Computed values

Crystal	Space group	Case	Functional	Remark	Result
Ca2ZnSb2	Cmc2_1, #36	-	HSE06 + SOC	-	undoped conductivity over relaxation time (a, 300 K) 0.00012 ×10¹⁸ per Ω m s; undoped conductivity over relaxation time (a, 600 K) 0.042 ×10¹⁸ per Ω m s; undoped conductivity over relaxation time (a, 900 K) 0.40 ×10¹⁸ per Ω m s; undoped conductivity over relaxation time (b, 900 K) 0.13 ×10¹⁸ per Ω m s
LuInSe2	R3m, #160	-0.5% (0001) biaxial strain	HSE06	-	calculated smallest direct gap 2.260 eV; energy relative to the unstrained cell 0.347 meV/atom; mean in-plane stress, positive in tension -0.402 GPa
MgPt2Ge	Cmcm	-	r2SCAN	-	formation energy -0.66 eV/atom
In3Se2S	P3m1, #156	-	rev-vdW-DF2	-	formation energy -0.52 eV/atom
RbAuSe	Cmcm, #63	-	HSE06	-	calculated band gap 2.66 eV
Pb7S5Se2	R-3m, #166	-	r2SCAN	-	lattice constant a 4.266 Å; lattice constant c 73.13 Å; density 7.646 g/cm³; mean distance to the nearest neighbour 3.010 Å; shortest distance from S to its first shell of neighbours 2.992 Å; longest distance from S to its first shell of neighbours 2.997 Å
KInTe2	I4/mcm, #140	hole carriers	r²SCAN + SOC	The undoped crystal's own electrons and holes change the coefficient by 10 μV/K or more up to 10¹⁸ per cm³ at 900 K, and the second set's often at heavier doping and lower temperature too. Those values hang on the gap, and on giving electrons and holes the same relaxation time. r2SCAN usually makes a gap too narrow. HSE06 gives these bands a gap of 1.58 eV	Seebeck coefficient at 900 K (doping 1e+18 per cm³) 698 μV/K; Seebeck coefficient at 900 K (doping 1e+19 per cm³) 514 μV/K; Seebeck coefficient at 900 K (doping 1e+20 per cm³) 318 μV/K; Seebeck coefficient at 900 K (doping 1e+21 per cm³) 131 μV/K
Sr3CuAu	C2/m, #12	-	r2SCAN	-	states at the Fermi level 0.69 per eV per atom
Nb6FeNi	I4/mmm, #139	-	r2SCAN	-	electrons per atom (filled shells, Nb 4d) 4.3; band centre from the Fermi level (filled shells, Nb 4d) -2.02 eV; electrons per atom (filled shells, Fe 3d) 6.7; band centre from the Fermi level (filled shells, Fe 3d) -2.31 eV; electrons per atom (filled shells, Ni 3d) 8.7; band centre from the Fermi level (filled shells, Ni 3d) -2.27 eV
Ta5NbW6	Immm, #71	-	r2SCAN	-	states at the Fermi level per eV per atom of its element (Ta 5d) 0.52; states at the Fermi level per eV per atom of its element (Nb 4d) 0.49; states at the Fermi level per eV per atom of its element (W 5d) 0.76
RbPdF5	Imma	-	r2SCAN	-	energy above hull 68 meV/atom; cohesive energy 3.28 eV/atom; density 3.94 g/cm³
MnNiAl2	P4/mmm, #123	-	r2SCAN	not an altermagnet	spin polarisation of a current along its best direction 0.00 %; largest altermagnetic splitting 0.00 eV; mean altermagnetic splitting 0.000 eV
FrCmTe2	P6_3/mmc, #194	-	r²SCAN+rVV10 shifted to the HSE06 gap	-	refractive index at long wavelengths 2.55; electronic permittivity 6.48; refractive index at 589 nm 2.94; birefringence at long wavelengths 0.121; birefringence at 589 nm 0.363; onset of direct absorption at 1 per μm 2.16 eV
La2VTe4	P2_1/m, #11	-	r²SCAN+rVV10	-	formation energy -1.49 eV/atom
Cs2ThI4Br2	C2/m, #12	-	r²SCAN+rVV10	-	nearest neighbours (Th–Br) 2.80 Å; nearest neighbours (Th–I) 3.08 Å; nearest neighbours (Cs–Br) 3.70 Å
ThMg2Si2	P-3m1, #164	-	r2SCAN	-	volume 23.7 Å³/atom